First-principles data

Q: What does DFT-PBEsol give for ordered Sn0.25Ge0.625Si0.125 (space group No. 156)?
A: The unit cell volume (8 atoms) is 201.9 Å³ and the volume per atom is 25.23 Å³.

Q: What does hybrid DFT (HSE06) give for PdGe2 (space group No. 64)?
A: The cell volume (24 atoms) is 415.0 Å³.

Task: estimate the rVV10 result for CaMg2NP (space group P4/mmm).
Answer: conventional cell volume (5 atoms) 84.47 Å³

Task: estimate the DFT (r2SCAN) result for ordered Mg0.4Hg0.2Zn0.4Se (space group No. 119).
Answer: unit cell volume (20 atoms) 508.2 Å³ and volume per atom 25.41 Å³

Q: What does DFT-PBE give for rubidium dititanate (Rb2Ti2O5) (space group No. 12)?
A: The unit cell volume is 308.5 Å³, the number of formula units Z is 2 and the volume per atom is 17.14 Å³.

Q: What does DFT-PBEsol give for Sc2CoSiGe (space group No. 12)?
A: The conventional cell volume (Z = 4) is 320.0 Å³.

Task: estimate the DFT (r2SCAN) result for YRh2Sb2 (space group P4/nmm).
Answer: cell volume (10 atoms) 208.4 Å³

Task: estimate the DFT (r2SCAN) result for Cs2Rb5O2Br3 (space group No. 139).
Answer: unit cell volume (24 atoms) 872.4 Å³ and volume per atom 36.35 Å³

Task: estimate the PBE+U result for Ba3B2Cr3O12 (space group No. 189).
Answer: unit-cell volume 254.2 Å³ and number of formula units Z 1

Q: What does DFT (r2SCAN) give for PdRuF5 (space group P-1)?
A: The volume of the unit cell (14 atoms) is 194.6 Å³ and the volume per atom is 13.90 Å³.

Task: estimate the PET-OMat-S (machine-learned potential) result for BaCo2O3 (space group No. 65).
Answer: volume of the conventional unit cell (Z = 2) 185.6 Å³

Task: estimate the r2SCAN+rVV10 result for Sr2VS4 (space group No. 11).
Answer: cell volume V (Z = 2) 345.0 Å³ and volume per atom 24.64 Å³